{"compound": "OsSe2", "space_group": "Pa-3", "method": "PBE+D3", "unit cell volume [Å³]": 211.2, "number of atoms in the cell": 12}
{"compound": "Sn2Ge3SSe4", "space_group": "Cm", "method": "DFT (r2SCAN)", "unit cell volume (20 atoms) [Å³]": 499.0, "volume per atom [Å³]": 24.95}
{"compound": "orthorhombic Sr₂Si", "method": "DFT (PBE)", "unit cell volume (12 atoms) [Å³]": 402.5}
{"compound": "Ag2AlF5", "space_group": "Immm", "method": "DFT (PBEsol)", "unit cell volume [Å³]": 204.4, "number of atoms in the cell": 16}
{"compound": "monoclinic Ba₃Si₂N₂", "space_group": "P2₁/m, no. 11", "method": "r2SCAN+rVV10", "unit cell volume [Å³]": 351.3, "number of formula units Z": 2}
{"compound": "Os4SiGe3", "space_group": "R3", "method": "DFT (r2SCAN)", "unit cell volume (hexagonal axes) [Å³]": 347.4, "number of formula units Z": 3}
{"compound": "monoclinic Hf₂TaNbC₄", "space_group": "C2/m, no. 12", "method": "PET-OMat-S (machine-learned potential)", "unit cell volume [Å³]": 189.8, "number of formula units Z": 2}
{"compound": "trigonal InGaAlSb₃", "space_group": "P3m1, no. 156", "method": "DFT (PBEsol)", "unit cell volume (6 atoms) [Å³]": 185.0}
{"compound": "α-CsPbCl₃", "method": "RPBE", "unit cell volume (Z = 1) [Å³]": 200.4}
{"compound": "tetragonal KGaO₂", "space_group": "I4̄2d, no. 122", "method": "DFT (PBEsol)", "unit cell volume (16 atoms) [Å³]": 239.5}
{"compound": "WMoRuPt", "space_group": "Pmmm", "method": "DFT (PBEsol)", "unit cell volume (4 atoms) [Å³]": 58.62, "volume per atom [Å³]": 14.66}
{"compound": "tetragonal K₂LiVO₄", "space_group": "I4̄, no. 82", "method": "DFT (r2SCAN)", "unit cell volume (Z = 2) [Å³]": 239.7}
{"compound": "trigonal TaSiC₂", "space_group": "P3m1, no. 156", "method": "DFT (PBEsol)", "unit cell volume (Z = 4) [Å³]": 194.2, "volume per atom [Å³]": 12.14}
{"compound": "rhombohedral Pb₂Zn₃STe₄", "space_group": "R3m, no. 160", "method": "DFT (r2SCAN)", "unit cell volume (hexagonal axes) [Å³]": 976.1, "number of atoms in the cell": 30}
{"compound": "tetragonal La₄SnPb₃O₄", "space_group": "I4mm, no. 107", "method": "DFT (r2SCAN)", "unit cell volume (24 atoms) [Å³]": 577.8}
{"compound": "tetragonal GaRh₃", "space_group": "I4/mmm, no. 139", "method": "DFT (r2SCAN)", "unit cell volume (Z = 2) [Å³]": 109.9, "volume per atom [Å³]": 13.74}
{"compound": "tetragonal Sr₂MnVO₆", "space_group": "P4/mmm, no. 123", "method": "SevenNet-l3i5 (machine-learned potential)", "unit cell volume (Z = 1) [Å³]": 120.2, "volume per atom [Å³]": 12.02}
{"compound": "Na3Dy5Cl18", "space_group": "P3", "method": "r2SCAN+rVV10", "unit cell volume (26 atoms) [Å³]": 577.2}
{"compound": "tetragonal CsRbPa₂S₆", "space_group": "P4/mmm, no. 123", "method": "r2SCAN+rVV10", "unit cell volume [Å³]": 289.7, "number of formula units Z": 1}
{"compound": "WAlO4", "space_group": "P21/c", "method": "HSEsol", "unit cell volume (Z = 2) [Å³]": 118.7}
{"compound": "orthorhombic ScZn₂Al", "space_group": "Cmcm, no. 63", "method": "DFT (r2SCAN)", "unit cell volume [Å³]": 262.2, "number of atoms in the cell": 16, "volume per atom [Å³]": 16.39}
{"compound": "tetragonal Ba₄SbTe₂Cl", "space_group": "I4/mmm, no. 139", "method": "DFT (r2SCAN)", "unit cell volume (Z = 2) [Å³]": 681.2, "volume per atom [Å³]": 42.58}
{"compound": "CsK(ClO4)2", "space_group": "P21/m", "method": "r2SCANh", "unit cell volume [Å³]": 414.2, "number of atoms in the cell": 24}
{"compound": "monoclinic FeCoB₂", "space_group": "Cc, no. 9", "method": "DFT (PBE)", "unit cell volume (32 atoms) [Å³]": 250.7, "volume per atom [Å³]": 7.833}